Computed values

PET-OMat-S (machine-learned potential) gives ordered Sc₀.₆In₀.₂Ga₀.₂N (Cm) a volume of the unit cell of 230.5 Å³, a number of atoms in the cell of 20 and a volume per atom of 11.52 Å³.
GGA-PBEsol gives Hf₂Nb₂Mo₂C₅ (Cm) a volume of the unit cell (22 atoms) of 263.9 Å³ and a volume per atom of 12.00 Å³.
r2SCAN+rVV10 gives Rb₅K₄I₉ (P4/m) a volume of the unit cell of 936.5 Å³ and a number of atoms in the cell of 18.
r2SCAN+rVV10 predicts that K₃(BH₄)Cl₂ (I-4m2) has a volume of the unit cell of 383.4 Å³ and a number of atoms in the cell of 20.
HSEsol predicts that KAuS₂ (Pmmm) has a volume of the unit cell of 102.6 Å³, a number of atoms in the cell of 4 and a volume per atom of 25.64 Å³.
PET-MAD-S 1.6 (machine-learned potential) predicts that TaV5W4 (P4/mmm) has a volume of the unit cell (Z = 1) of 148.6 Å³.
HSE predicts that NpO3 (I4/mcm) has a volume of the unit cell of 287.7 Å³, a number of atoms in the cell of 16 and a volume per atom of 17.98 Å³.
r2SCAN+rVV10 gives Al₂Te₃ (Cc) a volume of the unit cell (20 atoms) of 634.4 Å³ and a volume per atom of 31.72 Å³.
vdW-DF-cx gives Re4Si7 (Cm) a volume of the unit cell of 603.7 Å³ and a number of atoms in the cell of 44.
r²SCAN gives Y₂FeGa (P4/mmm) a volume of the unit cell of 88.32 Å³, a number of atoms in the cell of 4 and a volume per atom of 22.08 Å³.
PBE+U gives RbNiAlF₆ (Imma) a volume of the unit cell of 518.0 Å³ and a number of formula units Z of 4.
r²SCAN gives ScS (P6₃/mmc) a volume of the unit cell (Z = 4) of 142.0 Å³ and a volume per atom of 17.75 Å³.